{"formula": "Mg4IrAu2", "sg": "R-3m", "xc": "DFT-r2SCAN", "remark": "metallic, and in good metals electrons carry most of the heat", "bulk-to-shear modulus ratio": 2.24, "longitudinal elastic wave velocity (v_l) [km s⁻¹]": 3.95, "transverse sound velocity [km s⁻¹]": 2.09, "average sound velocity [km s⁻¹]": 2.34, "Θ_D [K]": 264, "glass limit of κ_lat [W m⁻¹ K⁻¹]": 0.65}
{"formula": "Pb2AsAt", "sg": "R-3m", "xc": "r2SCAN+rVV10", "distance between the nearest lead and arsenic atoms [Å]": 2.98, "distance between the nearest lead and astatine atoms [Å]": 3.51}
{"formula": "Hf3TaGa2", "sg": "Fmm2", "xc": "DFT-r2SCAN", "PDOS(E_F) of hafnium 5d orbitals per eV per atom of Hf": 0.69, "PDOS(E_F) of tantalum 5d orbitals per eV per atom of Ta": 0.80, "PDOS(E_F) of gallium 4s orbitals per eV per atom of Ga": 0.014, "PDOS(E_F) of gallium 4p orbitals per eV per atom of Ga": 0.27}
{"formula": "TlSrSmBr6", "sg": "P-31c", "xc": "r2SCAN+rVV10", "conduction-band density-of-states effective mass [mₑ]": 2.9, "effective density of states in the conduction band at 300 K [cm^-3]": 1.2e+20, "energy separation to the next conduction band [eV]": 0.01, "hole effective mass [mₑ]": 0.81, "hole DOS effective mass [mₑ]": 0.77, "300 K effective density of valence-band states N_V [cm^-3]": 1.7e+19}
{"formula": "kalsilite (KAlSiO4)", "sg": "P63", "xc": "DFT-r2SCAN", "n_o": 1.537, "refractive index n_c (E ∥ c)": 1.533, "measured": "refractive index = 1.537 (kalsilite, at 589 nm, in the basal plane), refractive index = 1.537 (kalsilite, at 589 nm, along c, natural mineral, 2.1% Na2O, 1.6% Fe2O3)"}
{"formula": "Na2LaRuO6", "sg": "Fm-3m", "xc": "DFT-r2SCAN", "cell volume per atom [Å3/atom]": 14.9}
{"formula": "Ba9Nb2O(CN2)N8", "sg": "P-1", "xc": "DFT-r2SCAN", "density [g cm⁻³]": 5.58, "E_hull (compound itself excluded from the hull) [meV atom⁻¹]": -25, "crystal binding energy relative to isolated atoms [eV per atom]": 5.13}
{"formula": "Ag2In2SeS3", "sg": "C2", "case": "bands: r2scan, direction: fastest, kelvin: 300, field: 100, length: 50", "xc": "Monte Carlo on r2SCAN's valleys", "maximum of the electron velocity–field curve [10⁷ cm/s]": 2.14, "field required for 90% of maximum electron velocity [kV/cm]": 20, "electron ⟨v⟩ over the first 50 nm travelled at F = 100 kV/cm [10⁷ cm/s]": 3.64, "longitudinal electron mobility (∥ E, Monte Carlo) [cm² V⁻¹ s⁻¹]": 1300}
{"formula": "BiTa7O19", "sg": "P-6c2", "case": "at 300 kelvin", "xc": "DFT-r2SCAN", "wavenumber below which vibrational modes carry 90% of the heat current [1/cm]": 314}
{"formula": "ScMg4Hf3Ir8", "sg": "Pm-3m", "xc": "DFT-r2SCAN", "magnetic moment [μ_B/atom]": 0.00}
{"formula": "CoPtS4", "sg": "P2/m", "xc": "r2SCAN+rVV10", "mean interband ε″ (800–2500 nm)": 17}
{"formula": "MgZrPd2", "sg": "Cmmm", "xc": "DFT-PBEsol", "cell volume per atom [Å3/atom]": 16.9}